Q: What does HSE06 give for Ag2CdGeS3Se (space group Cm)?
A: The average volume per atom is 24.0 Å³/atom.

Task: estimate the r²SCAN+U+rVV10 result for NaCuCo2Cl6 (space group C2/c).
Answer: calculated energy gap 1.69 eV

Task: estimate the r2SCAN result for Mo7Tc (space group Im-3m) (spin-orbit: if heavy).
Answer: electrical resistivity due to phonon scattering at 300 K in the direction of highest conductivity (r²SCAN plus any spin-orbit coupling correction) 14.19 micro-ohm cm, resistivity anisotropy ρ_max/ρ_min (r2SCAN, with any spin-orbit correction) 1.00, phonon contribution to the resistivity at 77 K from Ziman's formula with the r2SCAN functional and any spin-orbit coupling (SOC) correction 1.69 micro-ohm cm, d ln ρ_e-ph/dT at T = 300 K (r2SCAN, SOC-corrected where applicable) 0.375 % per K, τ_Drude (300 K, r2SCAN, SOC-corrected where applicable) 7.4 fs and plasma energy ħω_p calculated with r2SCAN, including any SOC shift 6.82 eV

Task: estimate the r²SCAN+rVV10 result for Cs2SCl4 (space group I4/mmm).
Answer: DOS effective mass m_d* of the conduction band 4.7 m0, CB effective density of states at 300 K 2.5e+20 cm⁻³, CB1–CB2 separation 0.52 eV, hole mass 37 m0, m_dh* 23 m0 and N_v at 300 K 2.7e+21 cm⁻³